DFT results

Compound  Symmetry  Case  measured  Functional  Remark  Result
orthorhombic Au5 Sc1  Cmmm, orthorhombic  -  -  DFT-r2SCAN  -  Au–Au nearest-neighbor distance 2.86 Å; distance between the nearest scandium and gold atoms 2.88 Å
wurtzite silicon carbide  -  V(Si) center  -  DFT-HSE06  -  E(2+/+) - E_VBM 1.29 eV; E_CBM - E(2+/+) 1.88 eV; E(+/-) - E_VBM 1.92 eV; E_CBM - E(+/-) 1.24 eV; E(-/2-) - E_VBM 2.35 eV; E_CBM - E(-/2-) 0.81 eV
monoclinic Li1 Na3 O6 Pu2  C2/m, monoclinic  -  -  DFT-r2SCAN  -  distance between the nearest plutonium and oxygen atoms 2.21 Å; distance between the nearest lithium and oxygen atoms 2.34 Å; distance between the nearest sodium and oxygen atoms 2.39 Å
ZrTiMoRh  P4mm  -  -  DFT-r2SCAN  -  N(EF) 0.85 per eV per atom
CsCdAsSe3  P21/c  Se vacancy, site 4e at 0.21 0.11 0.47  -  DFT-HSE06  further charges may be stable  E(2+/+) - E_VBM 0.76 eV; E_CBM - E(2+/+) 2.07 eV; E(+/0) - E_VBM 1.03 eV; E_CBM - E(+/0) 1.80 eV
tetragonal Ga1 Pt1 Sc1 Ti1  P4mm, tetragonal  -  -  MACE-MPA-0 (machine-learned potential)  -  lowest ω_opt(Γ) (< 0 if imaginary) 83.28 cm-1
rhombohedral Er1 Rb1 S1 Se1  R3m, rhombohedral  -  -  DFT-HSE06  4f levels left out  theoretical Eg (direct) 3.71 eV
Sr4PbO5  I4  -  -  DFT-r2SCAN  -  u_rms,∥c(Sr, 298 K) 0.088 Å; rms vibrational amplitude of strontium in a direction perpendicular to c at 298 K 0.084 Å; u_rms,∥c(Pb, 298 K) 0.077 Å; rms vibrational amplitude of lead in a direction perpendicular to c at 298 K 0.125 Å; u_rms,∥c(O, 298 K) 0.095 Å; rms vibrational amplitude of oxygen in a direction perpendicular to c at 298 K 0.101 Å
triclinic In2 Mn1 S3 Se1  P1, triclinic  -  -  r2SCAN+rVV10  -  maximum phonon frequency 339 cm-1; frequency of the uppermost LO branch as q → 0 339 cm-1; average phonon frequency 184 cm-1; Debye temperature from the mean phonon frequency 352 K; largest gap in the phonon spectrum 43 cm-1; zero-point vibrational energy (ZPVE) 34.1 meV/atom
triclinic Nb2 S9  P-1, triclinic  Cl(S) center, Wyckoff position 2i (0.4, 0.09, 0.21), at the chemical potential limit that most favours the defect  -  r2SCAN+rVV10 with HSE06 band edges  -  defect formation energy at the valence band maximum (q = +1) 0.66 eV; defect formation energy at the valence band maximum (q = 0) 0.51 eV; defect formation energy at the valence band maximum (q = -1) 1.20 eV
hexagonal Pd1 Pr1 Zn1  P-62m, hexagonal  -  -  DFT-r2SCAN  -  distance between the nearest palladium and zinc atoms 2.67 Å; distance between the nearest praseodymium and palladium atoms 3.01 Å
tetragonal Fe3 Mn1 Ni12  P4/mmm, tetragonal  cell parameters taken from MnPd3Ni12  -  PET-OMat-S (machine-learned potential)  -  bulk modulus B 139 GPa
monoclinic H1 La1 O1 S1  P2_1/m, monoclinic  -  -  DFT-HSE06  -  theoretical E_gap 3.69 eV
orthorhombic Ag3 Ca1 In2  Cmcm, orthorhombic  -  -  DFT-r2SCAN  -  CIELAB lightness L* 88; a* (CIELAB colour) -1; colour coordinate b* 2; CIELAB chroma C* 2
bcc K (110)/hexagonal CdSe (11-20)  -  -  -  r2SCAN+rVV10  -  shortest distance across the interface 3.11 Å; potential step due to the interface dipole -1.69 eV
trigonal Ca1 F1 N1  P-3m1, trigonal  -  -  DFT-r2SCAN  -  volume per atom 15.3 A^3/atom
orthorhombic ordered NaBr0.8Cl0.2  Immm, orthorhombic  -  -  r2SCAN+rVV10  -  theoretical Eg (direct) 5.02 eV
rhombohedral K1 O2 Rh1  R3m, rhombohedral  -  -  DFT-PBEsol  -  bulk modulus B 124 GPa
tetragonal Cu6 Eu2 P5  I4/mmm, tetragonal  -  -  DFT-r2SCAN  -  elastic modulus c11 195 GPa; elastic modulus c12 43.4 GPa; elastic modulus c13 76.8 GPa; elastic modulus c33 165 GPa; elastic modulus c44 70.2 GPa; elastic modulus c66 41.1 GPa
hexagonal Rh6 Ti1 W1  P-6m2, hexagonal  -  -  DFT-r2SCAN  -  real part of the dielectric constant at a wavelength of 633 nm 18; ε″(633 nm) 44
hexagonal In1 Mg1 N2 Ti4  P-6m2, hexagonal  -  -  DFT-r2SCAN  -  volume per atom 14.5 A^3/atom
NiCrTiS4  Imma  at 300 K  -  DFT-r2SCAN  -  phonon frequency below which 50% of the heat is carried for a grain size of 100 nm 70 cm-1; phonon frequency below which 90% of the heat is carried for a grain size of 100 nm 186 cm-1
(010)-oriented orthorhombic Al1 Hf2 Nb1 surface  Cmcm, orthorhombic  thickness t = 14.8 Å  -  TM  -  E_vac − EF 3.91 eV
tetragonal Ga4 Ni3 Pd1 Y2  P-4m2, tetragonal  -  -  DFT-r2SCAN  -  formation enthalpy -0.66 eV atom⁻¹
monoclinic Br4 Pb1 Sn1  P2/m, monoclinic  -  -  r2SCAN+rVV10  -  hole mass 11° off [101] 0.71 m_0; m*h,b 2.1 m_0; hole mass 21° off [10−1] 2.8 m_0
orthorhombic Cs1 Cu1 Hg1 Se2  Cmme, orthorhombic  -  -  r2SCAN+rVV10  -  avg. Bader vol. (Cs) 37.3 Å³; avg. Bader vol. (Cu) 19.3 Å³; avg. Bader vol. (Hg) 24.2 Å³; avg. Bader vol. (Se) 32.4 Å³
orthorhombic Au2 O16 S4 Sr1  Fddd, orthorhombic  -  -  DFT-r2SCAN  -  static dielectric constant κ 5.6
Cs2RbVF6  R-3m  -  -  r2SCAN+SOC  -  μ_orb of V (spins ∥ c) -0.025 μB
triclinic ordered W0.5Mo0.5S4  P-1, triclinic  -  -  r2SCAN+D4  -  elastic shear modulus 16 GPa; E 41 GPa
orthorhombic magnesium metasilicate perovskite  -  -  MgSiO3 (enstatite, Pbca): band gap = 8.8 eV (300 K, normal-incidence specular reflectance)  RS-DDH  -  theoretical E_gap 9.23 eV
rhombohedral C1 Hf5 N4  R-3m, rhombohedral  zirconium dissolved at low concentration  -  DFT-r2SCAN  -  Zr solution energy E_sol -2.29 eV; enthalpy of solution of Zr at saturation 0.00 eV; change in supercell volume due to one Zr atom 0.9 Å³
Ba2ZnF6  I4/mmm  Ba vacancy  -  r2SCAN with HSE06 band edges  further charges may be stable  photoluminescence linewidth at room temperature for recombination of a conduction-band electron with the defect in charge state -1 0.96 eV